First-principles data

CaPdC₂O₆ (R3̄, #148); r2SCAN; electron occupation of the 4d subshell per palladium atom 8.5; mean energy of the filled palladium 4d states measured from the valence band edge -1.94 eV; electron occupation of the 2p subshell per carbon atom 1.4; mean energy of the filled carbon 2p states measured from the valence band edge -6.93 eV; electron occupation of the 2p subshell per oxygen atom 4.8; mean energy of the filled oxygen 2p states measured from the valence band edge -4.14 eV
Al₃PdY₃Si₂ (P6̄2m, #189); r2SCAN; electron occupation of the 4d subshell per yttrium atom 2.2; occupied Y 4d band center relative to the Fermi level -2.67 eV; electron occupation of the 4d subshell per palladium atom 9.2; occupied Pd 4d band center relative to the Fermi level -4.21 eV; electron occupation of the 3p subshell per aluminum atom 2.2; occupied Al 3p band center relative to the Fermi level -3.53 eV
GaC₃NH₁₂ (R3m, #160); r²SCAN+rVV10; electron occupation of the 2p subshell per nitrogen atom 3.1; mean energy of the filled nitrogen 2p states measured from the valence band edge -4.02 eV; electron occupation of the 1s subshell per hydrogen atom 0.8; mean energy of the filled hydrogen 1s states measured from the valence band edge -3.10 eV; electron occupation of the 4s subshell per gallium atom 1.0; mean energy of the filled gallium 4s states measured from the valence band edge -4.49 eV
C₁₀H₂₀N₄O₄S (P1̄, #2); r²SCAN+rVV10; electron occupation of the 2p subshell per nitrogen atom 3.8; mean energy of the filled nitrogen 2p states measured from the valence band edge -5.61 eV; electron occupation of the 3p subshell per sulfur atom 4.4; mean energy of the filled sulfur 3p states measured from the valence band edge -1.16 eV
Au₂IrTi₂ (Cmmm, #65); r2SCAN; electron occupation of the 3d subshell per titanium atom 2.9; occupied Ti 3d band center relative to the Fermi level -2.26 eV; electron occupation of the 5d subshell per iridium atom 7.9; occupied Ir 5d band center relative to the Fermi level -3.53 eV; electron occupation of the 5d subshell per gold atom 9.7; occupied Au 5d band center relative to the Fermi level -4.87 eV
DyK₂SbTe₄ (P2/m, #10); r²SCAN+rVV10; electron occupation of the 3p subshell per potassium atom 6.0; mean energy of the filled potassium 3p states measured from the valence band edge -13.86 eV; electron occupation of the 5d subshell per dysprosium atom 1.8; electron occupation of the 5s subshell per antimony atom 2.0; mean energy of the filled antimony 5s states measured from the valence band edge -8.25 eV; electron occupation of the 5p subshell per antimony atom 2.6
ZrInTe₂ (R3m, #160); r²SCAN+rVV10; electron occupation of the 5s subshell per indium atom 1.8; occupied In 5s band center relative to the Fermi level -4.29 eV; electron occupation of the 5p subshell per indium atom 1.2; electron occupation of the 4d subshell per zirconium atom 3.1; occupied Zr 4d band center relative to the Fermi level -2.77 eV; electron occupation of the 5s subshell per tellurium atom 1.7
Rh5Pt3 (P4/mmm); r2SCAN; electron occupation of the 4d subshell per rhodium atom 8.1; occupied Rh 4d band center relative to the Fermi level -3.02 eV; electron occupation of the 5d subshell per platinum atom 8.8; occupied Pt 5d band center relative to the Fermi level -3.84 eV
Mg4NiAg3 (P4/mmm); r2SCAN; electron occupation of the 3d subshell per nickel atom 9.1; occupied Ni 3d band center relative to the Fermi level -1.46 eV; electron occupation of the 4d subshell per silver atom 9.9; occupied Ag 4d band center relative to the Fermi level -5.43 eV
SnIr₂Ca₈ (C2, #5); r2SCAN; electron occupation of the 5d subshell per iridium atom 8.9; occupied Ir 5d band center relative to the Fermi level -1.86 eV; electron occupation of the 5s subshell per tin atom 1.8; occupied Sn 5s band center relative to the Fermi level -7.15 eV; electron occupation of the 5p subshell per tin atom 4.2; occupied Sn 5p band center relative to the Fermi level -1.66 eV
RuRhTe₄ (P2₁/c, #14); r2SCAN; electron occupation of the 5p subshell per tellurium atom 4.0; occupied Te 5p band center relative to the Fermi level -4.42 eV
Y2PdGe (Amm2); r2SCAN; electron occupation of the 4d subshell per yttrium atom 1.9; occupied Y 4d band center relative to the Fermi level -2.01 eV; electron occupation of the 4d subshell per palladium atom 9.3; occupied Pd 4d band center relative to the Fermi level -3.37 eV; electron occupation of the 4s subshell per germanium atom 1.4; occupied Ge 4s band center relative to the Fermi level -8.45 eV
SbOBr (antimony oxybromide) (C2/m, #12); r²SCAN+rVV10; electron occupation of the 4p subshell per bromine atom 5.4; mean energy of the filled bromine 4p states measured from the valence band edge -1.94 eV
InCdYS₄ (Imma, #74); r2SCAN; electron occupation of the 4d subshell per yttrium atom 1.7; electron occupation of the 4d subshell per cadmium atom 10; mean energy of the filled cadmium 4d states measured from the valence band edge -7.51 eV; electron occupation of the 5s subshell per indium atom 0.9; mean energy of the filled indium 5s states measured from the valence band edge -5.72 eV; electron occupation of the 5p subshell per indium atom 1.5
Zn₃PtLa₂Ge₄ (P4̄m2, #115); r2SCAN; electron occupation of the 5d subshell per lanthanum atom 2.3; occupied La 5d band center relative to the Fermi level -2.89 eV; electron occupation of the 4f subshell per lanthanum atom 0.2; occupied La 4f band center relative to the Fermi level -1.80 eV; electron occupation of the 5d subshell per platinum atom 9.0; occupied Pt 5d band center relative to the Fermi level -3.53 eV
BaNi2SnSb (P4/nmm); r2SCAN; electron occupation of the 5p subshell per tin atom 3.1; occupied Sn 5p band center relative to the Fermi level -2.78 eV; electron occupation of the 5s subshell per antimony atom 1.7; occupied Sb 5s band center relative to the Fermi level -9.61 eV; electron occupation of the 5p subshell per antimony atom 4.1; occupied Sb 5p band center relative to the Fermi level -3.13 eV
Np₂AsN₂ (P3̄m1, #164); r2SCAN; electron occupation of the 4p subshell per arsenic atom 3.4; occupied As 4p band center relative to the Fermi level -1.99 eV; electron occupation of the 2p subshell per nitrogen atom 3.7; occupied N 2p band center relative to the Fermi level -3.46 eV
Al₂Cu₅Ca (Immm, #71); r2SCAN; electron occupation of the 3d subshell per copper atom 9.8; occupied Cu 3d band center relative to the Fermi level -3.25 eV; electron occupation of the 3p subshell per aluminum atom 2.7; occupied Al 3p band center relative to the Fermi level -2.88 eV
RhCoLa₄ (C2/m, #12); r2SCAN; electron occupation of the 4d subshell per rhodium atom 8.3; occupied Rh 4d band center relative to the Fermi level -2.83 eV
GaBiLi₄O₆ (C2, #5); r2SCAN; electron occupation of the 6s subshell per bismuth atom 1.0; mean energy of the filled bismuth 6s states measured from the valence band edge -8.22 eV; electron occupation of the 6p subshell per bismuth atom 1.1; mean energy of the filled bismuth 6p states measured from the valence band edge -3.64 eV; electron occupation of the 4s subshell per gallium atom 0.5; mean energy of the filled gallium 4s states measured from the valence band edge -4.87 eV
Pt7InGe2 (I4/mmm); r2SCAN; electron occupation of the 4s subshell per germanium atom 1.4; occupied Ge 4s band center relative to the Fermi level -10.29 eV; electron occupation of the 4p subshell per germanium atom 2.8; occupied Ge 4p band center relative to the Fermi level -5.18 eV
C₆H₄BrNO (P2₁/c, #14); r²SCAN+rVV10; electron occupation of the 2p subshell per carbon atom 2.7; mean energy of the filled carbon 2p states measured from the valence band edge -5.00 eV; electron occupation of the 1s subshell per hydrogen atom 0.7; mean energy of the filled hydrogen 1s states measured from the valence band edge -5.79 eV; electron occupation of the 2p subshell per oxygen atom 4.6; mean energy of the filled oxygen 2p states measured from the valence band edge -3.24 eV
C₁₅H₇NO₃S (P1̄, #2); r²SCAN+rVV10; electron occupation of the 2p subshell per nitrogen atom 1.8; mean energy of the filled nitrogen 2p states measured from the valence band edge -8.34 eV; electron occupation of the 3p subshell per sulfur atom 3.7; mean energy of the filled sulfur 3p states measured from the valence band edge -3.68 eV
InNi₂La₂ (P4/mbm, #127); r2SCAN; electron occupation of the 5d subshell per lanthanum atom 2.3; occupied La 5d band center relative to the Fermi level -2.11 eV; electron occupation of the 4f subshell per lanthanum atom 0.2; occupied La 4f band center relative to the Fermi level -1.37 eV; electron occupation of the 3d subshell per nickel atom 8.9; occupied Ni 3d band center relative to the Fermi level -1.66 eV